DFT results

Experiment gives unstrained SnSe (orthorhombic, distorted NaCl, Pnma) a hole mass of 0.15 m_e. When β-SnSe (Cmcm) (-1% uniaxial strain along [001]) is calculated with r²SCAN+rVV10 (remark: doubtful: the gap is so narrow that the bands may be inverted), the reciprocal of the direction-averaged inverse hole effective mass is 0.095 mₑ.

When CdPbS2 (P3m1, #156) (0.5 GPa) is calculated with DFT (PBEsol) (remark: doubtful), the reciprocal of the direction-averaged inverse hole effective mass is 0.722 mₑ.

We ran DFT (PBEsol) on H4KMgRb (I4mm, #107) (remark: doubtful) and found that its reciprocal of the direction-averaged inverse hole effective mass is 1.405 mₑ.

When C20H10N2 (P-1, #2) (3 GPa) is calculated with rVV10 (remark: doubtful), the reciprocal of the direction-averaged inverse hole effective mass is 2.439 mₑ.

We ran r²SCAN+D4 on Li2TlBiO4 (I-42m) and found that its reciprocal of the direction-averaged inverse hole effective mass is 0.829 mₑ.

We ran N12 on AlCaIrTi (F-43m, #216) (remark: doubtful) and found that its reciprocal of the direction-averaged inverse hole effective mass is 1.020 mₑ.

We ran BEEF-vdW on HfSe2I2 (P-1) and found that its reciprocal of the direction-averaged inverse hole effective mass is 1.392 mₑ.

We ran r2SCAN meta-GGA on O2Si (Cc, #9) (+1.5% biaxial strain in (001), no Poisson relaxation) (remark: doubtful) and found that its reciprocal of the direction-averaged inverse hole effective mass is 2.115 mₑ.

We ran r²SCAN+SOC on Na2PtS2 (Immm, #71) and found that its reciprocal of the direction-averaged inverse hole effective mass is 1.177 mₑ.

We ran r²SCAN+D3(BJ) on Bi7PS12 (Pm) and found that its reciprocal of the direction-averaged inverse hole effective mass is 1.461 mₑ.

When SrAu2SnS4 (I222) is calculated with DFT (PBEsol), the reciprocal of the direction-averaged inverse hole effective mass is 0.504 mₑ.

We ran r²SCAN+rVV10 on C4H12Pb (Pnma, #62) (remark: doubtful) and found that its reciprocal of the direction-averaged inverse hole effective mass is 4.215 mₑ.

When CdMgS4Zn2 (I-42m, #121) (+2.25% biaxial strain in (001), no Poisson relaxation) is calculated with DFT (PBEsol), the reciprocal of the direction-averaged inverse hole effective mass is 0.420 mₑ, the E_strain is 8.556 meV atom⁻¹ and the avg. in-plane stress (+ = tension) is 2.942 GPa.

We ran HSEsol on K2BeO2 (I4/mmm) (remark: doubtful) and found that its reciprocal of the direction-averaged inverse hole effective mass is 2.380 mₑ.

We ran r2SCAN meta-GGA on chalcopyrite CdP2Sn (sheared by +3.6% between the [110] and [001] axes) and found that its reciprocal of the direction-averaged inverse hole effective mass is 0.154 mₑ, its E_strain is 4.487 meV atom⁻¹ and its τ is 1.562 GPa.

We ran DFT-LDA on Li2SrTe2 (I4/mmm, #139) (remark: doubtful) and found that its reciprocal of the direction-averaged inverse hole effective mass is 0.454 mₑ.